Computed values

1. MgCdO₂ (R3m), vacant O site, site 3a at 0 0 0.89: DD-RSH-CAM (remark: further charges may be stable) E(2+/+) - E_VBM 1.74 eV, E_CBM - E(2+/+) 1.72 eV, E(+/0) - E_VBM 1.83 eV, E_CBM - E(+/0) 1.62 eV
2. Sr₄GaSi₃ (Pmm2), +0.5% uniaxial strain along [001]: r2SCAN a 4.144 Å, cell length b 4.785 Å, length of lattice vector c 11.57 Å, mass per unit volume 3.652 g/cm^3, mean nearest-neighbour distance 2.907 Å, minimum first-shell distance around Ga 2.550 Å